[PET-OMAD-S (machine-learned potential)] LiZrCu₄ (space group F4̄3m, cubic): softest optical mode frequency at q = 0 (negative if unstable) = 107.5 cm^-1